First-principles data

BaAgTeF (P4/nmm) | r²SCAN and r²SCAN+rVV10 | static permittivity 12.5